Computed values

## BaAcAgO<sub>3</sub> [R3m]
r²SCAN results
magnetic moment per formula unit: 0.00 μB

## Ce3Sn7 [Cmmm]
r²SCAN results
magnetic moment per formula unit: 0.00 μB

## HfW6O14 [P3]
r2SCAN+U results
magnetic moment per formula unit: 0.00 μB

## RbNa2TaS4 [I-42m]
r²SCAN results
magnetic moment per formula unit: 0.00 μB

## SnRuPb2O6 [I4/m, tetragonal]
r²SCAN results
remark: another spin order may be lower
magnetic moment per formula unit: 2.00 μB

## GaRh2USi [P4/nmm, tetragonal]
r²SCAN results
magnetic moment per formula unit: 0.00 μB

## Cs<sub>2</sub>CaGeCl<sub>6</sub> [Fm-3m]
r2SCAN+rVV10 results
magnetic moment per formula unit: 0.00 μB

## Mg<sub>2</sub>HfNi<sub>2</sub> [I4mm]
r²SCAN results
remark: the magnetic order is undecided
magnetic moment per formula unit: 0.13 μB

## LiFeAlH<sub>6</sub> [P312]
r²SCAN results
magnetic moment per formula unit: 0.00 μB

## InGa<sub>5</sub>N<sub>4</sub> [R3m]
r²SCAN results
magnetic moment per formula unit: 0.00 μB

## ZrGaP [P4/nmm]
r2SCAN+rVV10 results
magnetic moment per formula unit: 0.00 μB

## Mg<sub>4</sub>HfN<sub>4</sub> [P-43m]
r²SCAN results
magnetic moment per formula unit: 0.00 μB

## Ga<sub>7</sub>Ge<sub>2</sub> [Pmna]
r²SCAN results
magnetic moment per formula unit: 0.00 μB

## NaCr3S5 [C2/m]
r²SCAN results
magnetic moment per formula unit: 0.00 μB

## Cs<sub>3</sub>RbO<sub>2</sub> [R3m]
HSE results
magnetic moment per formula unit: 0.00 μB

## Ba<sub>2</sub>AuCdPb<sub>6</sub> [Amm2]
r²SCAN results
magnetic moment per formula unit: 0.00 μB